First-principles data

| Formula | Space group | Theory | Remark | Result |
|---|---|---|---|---|
| Pd-In-Bi compound PdIn₆Bi₂ | #189 | r2SCAN+rVV10 | - | quadrupole coupling size (Bi) 163 MHz; highest NQR line (Bi) 27.2 MHz |
| calcium gold silicide CaAuSi | #44 | r²SCAN | metallic, and in good metals electrons carry most of the heat | bulk over shear modulus 1.65; longitudinal sound speed 4.55 km/s; transverse sound speed 2.63 km/s; mean sound speed 2.92 km/s; Debye temperature 320 K; minimum lattice thermal conductivity 0.74 W/(m K) |